Computed values

| Crystal | Symmetry | System | Method | Result |
|---|---|---|---|---|
| tetragonal zinc aluminum selenide (ZnAl₂Se₄) | #82 | mobile holes (h⁺) | r²SCAN with spin–orbit coupling | maximum PF/τ at 300 K with a Seebeck coefficient of at least 100 μV/K in magnitude 18 ×10¹⁰ W/(m K² s) |
| tetragonal HfGeTe | #129 | - | r2SCAN | phonon energy at 50% accumulation of the 77 K electrical resistivity 16 meV |
| cubic PtCo₂ intermetallic | #227 | spins parallel | r2SCAN | calculated electronic band gap 0.00 eV |
| hexagonal zirconium lead selenide (Zr₅Pb₃Se) | #193 | (0001) facet, outermost layer half a plane of Zr₂Se, subsurface Zr₃Pb₃ | r2SCAN | direction-averaged surface stress (tensile positive) 1.1 N/m |
| orthorhombic zirconium nickel silicide (Zr₂NiSi₃) | #69 | - | r2SCAN | formation energy from the elements -0.80 eV/atom |
| monoclinic HfCu₂TeSe₂ | #12 | - | r2SCAN | effective electron mass in the b direction 0.37 mₑ; electron effective mass at 6° from [101] 1.2 mₑ; electron effective mass along a direction 20° from [001] 4.2 mₑ |
| InCrSe3 | Pnma | - | r²SCAN+rVV10 | E_hull 31 meV/atom; cohesion energy 3.62 eV/atom; calculated density 5.17 g/cc |
| rock-salt tantalum carbide | - | V_C-mediated B_C diffusion | r2SCAN | 3D migration barrier 4.26 eV; highest saddle-point energy for solute jumps 4.26 eV |
| Na3Ag3Bi2 | R-3m | - | r²SCAN+rVV10 | net magnetic moment μ 0.00 μ_B/atom |
| rhombohedral Sr₂PdZn intermetallic | #160 | (112̄0) facet, 6.6 Å film | HSE06 | DOS near EF (about ±0.2 eV) 0.550 states/eV per atom |
| monoclinic calcium lanthanum carbide (CaLaC) | #12 | - | r2SCAN | calculated density 3.36 g/cc |
| Au (111) bonded to tugarinovite-type MoO₂ (010) | - | - | r²SCAN+rVV10 | separation work 0.57 J m-2; effective work of adhesion min(W_sep, 2γ_metal) 0.57 J m-2; Young's contact angle 122 deg; equilibrium interfacial distance d0 2.35 Å |